DFT results

At the r2SCAN with HSE06 band edges level, P-site C in pseudocubic Si3P4 (P-43m) (at the allowed chemical potentials that minimize its formation energy) shows a formation energy at the VBM for charge state 0 of 2.08 eV and a formation energy at the VBM for charge state -1 of 2.69 eV.
According to r2SCAN, MgCo2Ge2 (I4/mmm) has a principal component of the electric field gradient at the magnesium site of -0.69 ×10²¹ V/m², an EFG asymmetry parameter η at the Mg site of 0.00, an absolute value of the nuclear quadrupole coupling constant of magnesium of 3.34 MHz, a frequency of the uppermost Mg NQR line of 1.00 MHz, a principal component of the electric field gradient at the cobalt site of -1.46 ×10²¹ V/m² and an EFG asymmetry parameter η at the Co site of 0.00.
At the r2SCAN level, GeIrTe (P21/c) (temperature: 300 K) shows a wavenumber below which modes carry 50% of the heat in a polycrystal with 100 nm grains of 83 cm^-1 and a wavenumber below which modes carry 90% of the heat in a polycrystal with 100 nm grains of 144 cm^-1.
According to r2SCAN, Rh5Ti2MgB2 (P4/mbm) has a V/N of 13 Å³ per atom.